r2SCAN meta-GGA gives SmBi(PO4)2 in P21 (remark: 4f moments left out) a magnetic moment of 0.00 μB/formula unit.